Task: estimate the r²SCAN result for CdBr$_2$ (space group I-42d, no. 122).
Answer: conventional cell volume 420.0 Å³ and number of atoms in the cell 12

Q: What does r2SCAN+D3(BJ) give for Sb2Te3Se2 (space group Cm)?
A: The conventional cell volume is 497.8 Å³, the number of atoms in the cell is 14 and the volume per atom is 35.56 Å³.

Q: What does r²SCAN give for Th$_3$Ga$_2$S$_2$ (space group R-3m, no. 166)?
A: The conventional cell volume (hexagonal axes, Z = 3) is 484.7 Å³ and the volume per atom is 23.08 Å³.

Q: What does r2SCAN+rVV10 give for spinel Co$_3$S$_4$?
A: The conventional cell volume (56 atoms) is 832.2 Å³.

Task: estimate the PET-MAD-S 1.6+D3(BJ) (machine-learned potential) result for HgSnCl6 (space group R-3).
Answer: conventional cell volume (hexagonal axes, 24 atoms) 592.0 Å³ and volume per atom 24.67 Å³

Q: What does r²SCAN give for NaCuF$_4$ (space group I4/mcm, no. 140)?
A: The conventional cell volume is 288.2 Å³ and the number of atoms in the cell is 24.

Q: What does PET-OMATPES (a learned potential that was trained on r2SCAN), at its own relaxed structure and not DFT's give for B1 HfN?
A: The conventional cell volume is 91.84 Å³, the number of formula units Z is 4 and the volume per atom is 11.48 Å³.

Task: estimate the DFT-LDA result for CaY$_2$SnN (space group P4/mmm, no. 123).
Answer: conventional cell volume (Z = 1) 104.5 Å³

Task: estimate the GGA-PBEsol result for LaHfNbO$_6$ (space group P-31c, no. 163).
Answer: conventional cell volume (Z = 2) 253.5 Å³ and volume per atom 14.09 Å³

Q: What does vdW-DF-C09 give for Ga$_2$AlSb$_3$ (space group Imm2, no. 44)?
A: The conventional cell volume is 353.7 Å³ and the number of atoms in the cell is 12.

Task: estimate the GGA-PBE result for HfTaC$_2$ (space group P4/mmm, no. 123).
Answer: conventional cell volume (4 atoms) 47.23 Å³

Task: estimate the GGA-PBEsol result for Ba2HfNbO6 (space group P4/mmm).
Answer: conventional cell volume 139.7 Å³, number of atoms in the cell 10 and volume per atom 13.97 Å³

Task: estimate the r²SCAN result for RbInF4·2H2O (space group C2/c).
Answer: conventional cell volume 600.0 Å³, number of formula units Z 4 and volume per atom 12.50 Å³

Q: What does GGA-PBE give for TiS$_2$ (space group I-42d, no. 122)?
A: The conventional cell volume (12 atoms) is 321.5 Å³.

Q: What does HSE give for KPd$_2$P$_2$ (space group I4/mmm, no. 139)?
A: The conventional cell volume is 219.3 Å³ and the number of atoms in the cell is 10.

Q: What does GGA-PBEsol give for SnGe (space group P6$_3$mc, no. 186)?
A: The conventional cell volume is 114.0 Å³, the number of atoms in the cell is 4 and the volume per atom is 28.51 Å³.

Task: estimate the PBE+D4 result for NaLiC2 (space group Imm2).
Answer: conventional cell volume 122.0 Å³ and number of atoms in the cell 8

Q: What does HSE give for tetragonal Cd1 Cs1 F4 Tl1 (space group I4mm, #107)?
A: The conventional cell volume is 292.1 Å³ and the number of formula units Z is 2.

Task: estimate the PW91 result for TaNbBi2 (space group Imm2).
Answer: conventional cell volume 189.3 Å³ and number of atoms in the cell 8

Q: What does r2SCAN+rVV10 give for SnGe2Te3 (space group P3m1)?
A: The conventional cell volume (Z = 1) is 173.8 Å³.

Task: estimate the PET-OMat-S (machine-learned potential) result for CoCu3 (space group Pmm2).
Answer: conventional cell volume 46.31 Å³, number of formula units Z 1 and volume per atom 11.58 Å³

Task: estimate the SevenNet-0 (machine-learned potential) result for Ge$_2$SiN$_4$ (space group P2$_1$/m, no. 11).
Answer: conventional cell volume (Z = 2) 167.2 Å³

Task: estimate the SevenNet-l3i5 (machine-learned potential) result for Sc3InN4 (space group I4/mmm).
Answer: conventional cell volume 191.2 Å³ and number of formula units Z 2

Task: estimate the r2SCAN+rVV10 result for PaHCl2 (space group P63/mmc).
Answer: conventional cell volume (Z = 2) 166.2 Å³